Calculated properties

Task: estimate the LDA result for CuSnO₂ (P4mm).
Answer: cell volume (4 atoms) 59.57 Å³

Q: What does vdW-DF2 give for NaScHf2O6 (Pmm2)?
A: The cell volume is 144.2 Å³, the number of atoms in the cell is 10 and the volume per atom is 14.42 Å³.

Q: What does PBEsol give for Cu4GaAl3 (P4/mmm)?
A: The cell volume (8 atoms) is 105.1 Å³.

Q: What does PBEsol give for titanium (Ti) (Pm3̄n)?
A: The cell volume (8 atoms) is 133.8 Å³.

Task: estimate the PBE+D3(BJ) result for NbW₂S₆ (Cm).
Answer: cell volume 316.0 Å³ and number of formula units Z 2

Task: estimate the LDA result for CdZnSSe (R3m).
Answer: cell volume (hexagonal axes) 550.4 Å³, number of formula units Z 6 and volume per atom 22.93 Å³

Task: estimate the r2SCAN result for ZrO2 (P21/m).
Answer: cell volume (6 atoms) 70.92 Å³ and volume per atom 11.82 Å³

Q: What does PET-OMAD-S (machine-learned potential) give for AlGa₄Sb₂As₃ (Cm)?
A: The cell volume is 498.7 Å³ and the number of formula units Z is 2.

Task: estimate the PBEsol result for Li₂RaSiSe₄ (I4̄2m).
Answer: cell volume (Z = 2) 405.7 Å³ and volume per atom 25.36 Å³

Q: What does PBEsol give for Ca₂Pt₂Pd₂P₃ (I4̄m2)?
A: The cell volume (Z = 2) is 314.8 Å³ and the volume per atom is 17.49 Å³.

Task: estimate the MACE-MPA-0 (machine-learned potential) result for La₃GaN₄ (Pm3̄m).
Answer: cell volume (8 atoms) 137.3 Å³

Q: What does r2SCAN+rVV10 give for AgCu₅Cl₁₂ (P1̄)?
A: The cell volume (18 atoms) is 383.6 Å³.

Task: estimate the PBEsol result for CuAu-type silver indium sulfide.
Answer: cell volume (Z = 1) 95.25 Å³ and volume per atom 23.81 Å³

Q: What does PET-MAD-S 1.6 (machine-learned potential) give for Au₂CaSiS₄ (Pmn2₁)?
A: The cell volume is 372.9 Å³, the number of formula units Z is 2 and the volume per atom is 23.31 Å³.

Q: What does HISS give for SrCaF4 (I41/amd)?
A: The cell volume (24 atoms) is 355.4 Å³.

Q: What does PBEsol give for RePd₅Pb (P4/mmm)?
A: The cell volume is 118.1 Å³ and the number of atoms in the cell is 7.

Q: What does r2SCAN give for Cu₃Ga₂(SeO₃)₆ (P2₁/c)?
A: The cell volume is 761.0 Å³ and the number of formula units Z is 2.

Task: estimate the r2SCAN+U result for K₃CoO₃ (P6₃/m).
Answer: cell volume (Z = 2) 280.3 Å³ and volume per atom 20.02 Å³

Q: What does GAM give for HfRh2Ni (P4/mmm)?
A: The cell volume is 59.15 Å³, the number of atoms in the cell is 4 and the volume per atom is 14.79 Å³.

Task: estimate the r2SCAN+rVV10 result for Ag(NH₃)Br (P2₁/m).
Answer: cell volume (Z = 2) 160.2 Å³ and volume per atom 13.35 Å³

Task: estimate the r2SCAN+U result for LiMg4AlV4O10 (P21/m).
Answer: cell volume (40 atoms) 376.4 Å³

Task: estimate the PBEsol+D3 result for wurtzite AlP (P63mc).
Answer: cell volume (4 atoms) 81.88 Å³ and volume per atom 20.47 Å³

Task: estimate the PBEsol result for MoInO4 (Cmmm).
Answer: cell volume 144.3 Å³, number of atoms in the cell 12 and volume per atom 12.03 Å³

Task: estimate the PET-MAD-S 1.6 (machine-learned potential) result for Y₄HfZrN₆ (C2/m).
Answer: cell volume 327.3 Å³ and number of formula units Z 2